[DFT-r2SCAN] Ga8Ag3La3 (space group Immm): interband part of Im ε(ω) at a photon energy of 3 eV = 18, interband part of Im ε(ω) at a photon energy of 5 eV = 6.4
[DFT-r2SCAN] LaCo2Al5 (space group Immm): interband part of Im ε(ω) at a photon energy of 3 eV = 16, interband part of Im ε(ω) at a photon energy of 5 eV = 10
[DFT-r2SCAN] BiCoHf3 (space group P21/m): interband part of Im ε(ω) at a photon energy of 3 eV = 15, interband part of Im ε(ω) at a photon energy of 5 eV = 11
[DFT-r2SCAN] RuTi6Te2 (space group P-62m): interband part of Im ε(ω) at a photon energy of 3 eV = 19, interband part of Im ε(ω) at a photon energy of 5 eV = 7.9
[DFT-r2SCAN] Cu4Pt3 (space group R3): interband part of Im ε(ω) at a photon energy of 3 eV = 12, interband part of Im ε(ω) at a photon energy of 5 eV = 5.4
[DFT-r2SCAN] Al2CuPt9 (space group P4/mmm): interband part of Im ε(ω) at a photon energy of 0.5 eV = 71, interband part of Im ε(ω) at a photon energy of 0.75 eV = 46, interband part of Im ε(ω) at a photon energy of 1 eV = 39, interband part of Im ε(ω) at a photon energy of 1.25 eV = 27, interband part of Im ε(ω) at a photon energy of 1.5 eV = 25, interband part of Im ε(ω) at a photon energy of 2 eV = 35
[r2SCAN+rVV10] BiLa2Sb (space group R-3m): interband part of Im ε(ω) at a photon energy of 3 eV = 11, interband part of Im ε(ω) at a photon energy of 5 eV = 10
[DFT-r2SCAN] Ga2Au4CuY (space group R-3m): interband part of Im ε(ω) at a photon energy of 0.5 eV = 60, interband part of Im ε(ω) at a photon energy of 0.75 eV = 54, interband part of Im ε(ω) at a photon energy of 1 eV = 50, interband part of Im ε(ω) at a photon energy of 1.25 eV = 40, interband part of Im ε(ω) at a photon energy of 1.5 eV = 28, interband part of Im ε(ω) at a photon energy of 2 eV = 11
[r2SCAN+rVV10] TlLiTeSe3 (space group Cmcm): interband part of Im ε(ω) at a photon energy of 3 eV = 13, interband part of Im ε(ω) at a photon energy of 5 eV = 6.8
[DFT-r2SCAN] ordered ZrZnIn0.5Al0.5 (space group P-6m2): interband part of Im ε(ω) at a photon energy of 0.5 eV = 56, interband part of Im ε(ω) at a photon energy of 0.75 eV = 32, interband part of Im ε(ω) at a photon energy of 1 eV = 27, interband part of Im ε(ω) at a photon energy of 1.25 eV = 24, interband part of Im ε(ω) at a photon energy of 1.5 eV = 21, interband part of Im ε(ω) at a photon energy of 2 eV = 18
[DFT-r2SCAN] Ni6Y12Te (space group Im-3): interband part of Im ε(ω) at a photon energy of 0.5 eV = 45, interband part of Im ε(ω) at a photon energy of 0.75 eV = 46, interband part of Im ε(ω) at a photon energy of 1 eV = 34, interband part of Im ε(ω) at a photon energy of 1.25 eV = 37, interband part of Im ε(ω) at a photon energy of 1.5 eV = 17, interband part of Im ε(ω) at a photon energy of 2 eV = 17
[r2SCAN+rVV10] VRhSe4 (space group Cm): interband part of Im ε(ω) at a photon energy of 3 eV = 15, interband part of Im ε(ω) at a photon energy of 5 eV = 6.8